Calculated properties

Formula, Symmetry, Method, Result
triclinic C₃H₁₂N₁₂O₂, P1̄, r2SCAN+rVV10, Bader volume averaged over C sites 6.5 Å3; Bader volume averaged over H sites 3.8 Å3; Bader volume averaged over O sites 15.4 Å3; Bader volume averaged over N sites 12.5 Å3
SrMg2Cu2Ge2, R-3m, r²SCAN, Bader volume averaged over Sr sites 20.0 Å3; Bader volume averaged over Mg sites 6.5 Å3; Bader volume averaged over Cu sites 20.5 Å3; Bader volume averaged over Ge sites 31.5 Å3
tetragonal In3 Pt4 Sr2 Y1, P4̄m2, r²SCAN, Bader volume averaged over Sr sites 19.9 Å3; Bader volume averaged over Y sites 16.6 Å3; Bader volume averaged over Pt sites 30.3 Å3; Bader volume averaged over In sites 21.5 Å3
monoclinic Ca1 Hf4 O12 Sr3, Pm, r²SCAN, Bader volume averaged over Sr sites 16.0 Å3; Bader volume averaged over Ca sites 12.4 Å3; Bader volume averaged over Hf sites 9.8 Å3; Bader volume averaged over O sites 14.1 Å3
tetragonal Ca4 Mg1 Sr3, P4/mmm, r²SCAN, Bader volume averaged over Sr sites 34.9 Å3; Bader volume averaged over Ca sites 48.8 Å3; Bader volume averaged over Mg sites 60.5 Å3
monoclinic Ba2 Cr2 O13 Ti4, C2/m, r2SCAN+U, Bader volume averaged over Ba sites 23.3 Å3; Bader volume averaged over Cr sites 7.5 Å3; Bader volume averaged over Ti sites 7.0 Å3; Bader volume averaged over O sites 13.3 Å3
monoclinic Br8 Cu2 Li1 Rb3, C2/m, r2SCAN+U+rVV10, Bader volume averaged over Rb sites 29.3 Å3; Bader volume averaged over Li sites 3.9 Å3; Bader volume averaged over Cu sites 14.2 Å3; Bader volume averaged over Br sites 39.3 Å3
C16H28N2O16S2, P-1, r2SCAN+rVV10, Bader volume averaged over C sites 9.4 Å3; Bader volume averaged over H sites 3.4 Å3; Bader volume averaged over O sites 17.4 Å3; Bader volume averaged over N sites 12.5 Å3; Bader volume averaged over S sites 5.2 Å3
monoclinic Au3 Ba3 Sn8, C2/m, r²SCAN, Bader volume averaged over Ba sites 28.2 Å3; Bader volume averaged over Au sites 29.1 Å3; Bader volume averaged over Sn sites 30.7 Å3
CaFe2In9, P6/mmm, r²SCAN, Bader volume averaged over Ca sites 18.7 Å3; Bader volume averaged over Fe sites 15.3 Å3; Bader volume averaged over In sites 25.9 Å3